Simulation summary

crystal & space group & case & theory & remark & E$_{f}$ [eV] \\
\hline
Al$_{2}$IrRu$_{3}$Ti$_{2}$ & P4/mmm & point defect V$_{\mathrm{Ti}}$ (q = 0), 32-atom cell, from the pure elements & HSE06 & doubtful: it includes the strain energy of another functional's geometry & 6.23 \\
CaRuGa2 & R-3m & neutral Ru vacancy, 32-atom cell, from the pure elements & PBEsol & - & 0.70 \\
Zr$_{3}$Ba$_{4}$O$_{10}$ & I4/mmm & point defect V$_{\mathrm{Zr}}$ (q = 0), Zr-rich & r2SCAN & - & 15.66 \\
InZn$_{3}$Pt$_{4}$Sr$_{2}$ & P$\bar{4}$m2 & point defect In$_{\mathrm{Sr}}$ (q = 0), 30-atom cell, from the pure elements & MACE-MPA-0 (machine-learned potential) & - & 2.12 \\
K$_{2}$Mn$_{2}$C$_{12}$O$_{12}$·2H$_{2}$O & P2$_{1}$/c & point defect V$_{\mathrm{H}}$ (q = 0), site 4e at 0.42 0.25 0.52, H-rich & r2SCAN+rVV10 & - & 1.04 \\
Mg7YZn5 & Cm & neutral Zn-on-Mg antisite (next to 7 Mg, 1 Y and 6 Zn), 26-atom cell, from the pure elements & PBEsol & - & 0.15 \\
CrNb$_{5}$ & Cmmm & point defect H$_{\mathrm{i}}$ (q = 0), 24-atom cell, Cr-rich & PBEsol & - & -0.47 \\
Ta3MoSi2C6 & P3m1 & neutral Ta vacancy (site 1 of 3), 48-atom cell, from the pure elements & r2SCAN+rVV10 & doubtful: it includes the strain energy of another functional's geometry & 4.38 \\